Calculated properties

r2SCAN with spin–orbit coupling run on Sr4Y2Cu4Fe2O15 (Fmmm) finished: μ_orb of Cu (spins ∥ a) = 0.023 μ_B, orbital magnetic moment of copper with spins along the b axis = 0.022 μ_B
r2SCAN with spin–orbit coupling run on TlCrS2 (R3m) finished: μ_orb of Cr (spins ∥ a) = -0.022 μ_B
r2SCAN with spin–orbit coupling run on Sc2MnFe2 (Pmmn) finished: orbital magnetic moment of scandium with spins along the b axis = -0.002 μ_B
r2SCAN with spin–orbit coupling run on YCoCuGe2 (I-4m2) finished: Co orbital moment for magnetization along the c axis = 0.073 μ_B, Cu orbital moment for magnetization along the c axis = 0.006 μ_B, μ_orb of Co (spins ∥ a) = 0.065 μ_B, μ_orb of Cu (spins ∥ a) = 0.001 μ_B
r2SCAN with spin–orbit coupling run on VFeCoGe (F-43m) finished: μ_orb of V (spins ∥ a) = -0.007 μ_B, μ_orb of Fe (spins ∥ a) = 0.003 μ_B, μ_orb of Co (spins ∥ a) = 0.028 μ_B
r2SCAN with spin–orbit coupling run on LiRuCl2F4 (P-421m) finished: Cl orbital moment for magnetization along the c axis = 0.006 μ_B
r2SCAN with spin–orbit coupling run on InCrSe2 (R3m) finished: μ_orb of In (spins ∥ a) = 0.001 μ_B
r2SCAN with spin–orbit coupling run on Cs2MnBr4Cl2 (I4/mmm) finished: Mn orbital moment for magnetization along the c axis = 0.052 μ_B, m_orb(Mn) for M ∥ [110] = 0.019 μ_B, m_orb(Br) for M ∥ [110] = 0.008 μ_B
r2SCAN with spin–orbit coupling run on TiCo4Pt (F-43m) finished: μ_orb of Ti (spins ∥ a) = -0.008 μ_B, μ_orb of Co (spins ∥ a) = 0.046 μ_B, μ_orb of Pt (spins ∥ a) = 0.108 μ_B
r2SCAN with spin–orbit coupling run on MnNiPd14 (P4/mmm) finished: Ni orbital moment for magnetization along the c axis = 0.102 μ_B, μ_orb of Ni (spins ∥ a) = 0.093 μ_B
r2SCAN with spin–orbit coupling run on BaV2F6 (P-31m) finished: V orbital moment for magnetization along the c axis = -0.026 μ_B, m_orb(V) for M ∥ [1 −1 0] = -0.026 μ_B
r2SCAN with spin–orbit coupling run on InCrO3 (R-3) finished: Cr orbital moment for magnetization along the c axis = -0.028 μ_B, μ_orb of Cr (spins ∥ a) = -0.026 μ_B
r2SCAN with spin–orbit coupling run on MnRhIr2 (I-4m2) finished: Mn orbital moment for magnetization along the c axis = 0.047 μ_B, μ_orb of Mn (spins ∥ a) = 0.054 μ_B
r2SCAN with spin–orbit coupling run on InV4Se8 (F-43m) finished: m_orb(V) for M ∥ [1 −1 1] = -0.017 μ_B, m_orb(V) for M ∥ [110] = -0.021 μ_B
r2SCAN with spin–orbit coupling run on HfFeIr (Imma) finished: Fe orbital moment for magnetization along the c axis = 0.098 μ_B, μ_orb of Fe (spins ∥ a) = 0.127 μ_B
r2SCAN with spin–orbit coupling run on KNaCoO3 (C2/c) finished: orbital magnetic moment of cobalt with spins along the b axis = 0.040 μ_B
r2SCAN with spin–orbit coupling run on Cr2MnFe (Pmmm) finished: Fe orbital moment for magnetization along the c axis = -0.024 μ_B, μ_orb of Fe (spins ∥ a) = -0.020 μ_B
r2SCAN with spin–orbit coupling run on LaCoPdSi2 (I-4m2) finished: Co orbital moment for magnetization along the c axis = 0.064 μ_B, m_orb(Co) for M ∥ [1 −1 0] = 0.064 μ_B
r2SCAN with spin–orbit coupling run on CeCrTiO6 (P42nm) finished: Ce orbital moment for magnetization along the c axis = -0.014 μ_B, Cr orbital moment for magnetization along the c axis = -0.031 μ_B, μ_orb of Ce (spins ∥ a) = -0.018 μ_B, μ_orb of Cr (spins ∥ a) = -0.032 μ_B
r2SCAN with spin–orbit coupling run on thiospinel CuFeRh4S8 finished: m_orb(Rh) for M ∥ [1 −1 1] = 0.003 μ_B, m_orb(Rh) for M ∥ [110] = 0.001 μ_B
r2SCAN with spin–orbit coupling run on NbV2Ga4 (I4/mmm) finished: V orbital moment for magnetization along the c axis = -0.014 μ_B, μ_orb of V (spins ∥ a) = -0.018 μ_B
r2SCAN with spin–orbit coupling run on Li2AgHgF8 (P-1) finished: orbital magnetic moment of mercury with spins along [−0.95 1 −0.02] = 0.059 μ_B, orbital magnetic moment of mercury with spins along [1 0.91 −0.99] = 0.061 μ_B
r2SCAN with spin–orbit coupling run on Fe2Pd9Au (P4/mmm) finished: Au orbital moment for magnetization along the c axis = 0.016 μ_B, μ_orb of Au (spins ∥ a) = 0.011 μ_B
r2SCAN with spin–orbit coupling run on Fe5CuAl6 (Cmmm) finished: orbital magnetic moment of copper with spins along the b axis = 0.003 μ_B, μ_orb of Cu (spins ∥ a) = 0.003 μ_B